DFT results

- YZrTe2 [P-3m1], partner: Mg(0001), face: (0 0 1): r2SCAN+rVV10 adhesion energy per unit area on Mg(0001) calculated with r2SCAN+rVV10 1.86 J m-2
- CsY₄Ni₃C₉ [Pmn2₁], partner: Mg(0001): r2SCAN+rVV10 adhesion energy per unit area on Mg(0001) calculated with r2SCAN+rVV10 0.43 J m-2, Wad/W_coh with Mg(0001) (r²SCAN+rVV10) 0.30, excess energy per unit area of the interface with magnesium (0001) at the r²SCAN+rVV10 level 0.57 J m-2